Calculated properties

crystal  symmetry  system  theory  result
Cd1 F6 Ni2  No. 136  -  hybrid DFT (HSE06)  computed Eg 5.34 eV
As1 Cu1 Mg1  No. 129  Cu antisite on the Mg site  r2SCAN with HSE06 band edges  acceptor level (0/-1) above Ev 0.01 eV; acceptor level (0/-1) below Ec 0.22 eV